First-principles data

According to HSE06, Y2MgPtO6 (R3) has a calculated least direct gap of 4.06 eV, a calculated band gap with spin-orbit coupling of 4.06 eV and a calculated least direct gap with spin-orbit coupling of 4.06 eV.
According to LAK, R-niobium pentoxide (under biaxial strain of +1% in the (010) plane) has a hole mass (harmonic mean over directions) of 1.972 m_e.
According to TASK, Ru2Ge3 (P-4c2) (-1.5% biaxial strain in the (001) plane) has a calculated smallest direct gap of 0.536 eV. Experiment gives unstrained Ru2Ge3 (high-temperature, P-4c2) a band gap of 0.34 eV (thermal gap).
According to PBEsol+DMFT, MnNi5 (P-62m) (-0.75% biaxial strain in the (0001) plane) has a largest lasting moment of a d shell in the paramagnet of 3.345 μB and a largest instantaneous moment of a d shell of 3.550 μB.
According to r2SCAN, Ti2Se3 (P-31c, #163) has a field gradient Vzz (Se) of 3.24 ×10²¹ V/m² and a field gradient's asymmetry (Se) of 0.49.
At the HSE06 level, germanium substituting for aluminum in glassy LaAlO3 (remark: this method failed its lab check; a learned potential made the glass) shows a standard deviation over sites of the transition level above valence band (+1/0) of 0.26 eV, a standard deviation over sites of the transition level above valence band (0/-1) of 0.32 eV and a standard deviation over sites of the transition level above valence band (+1/-1) of 0.25 eV.
At the HSE06 level, Tm3B5O12 (Pmna, #53) (remark: 4f levels left out) shows a calculated band gap of 7.17 eV.
According to r2SCAN, Au7GaBi2 (P-4m2) has a mean Bader basin volume (Au) of 20.9 Å³, a mean Bader basin volume (Ga) of 14.3 Å³ and a mean Bader basin volume (Bi) of 23.9 Å³.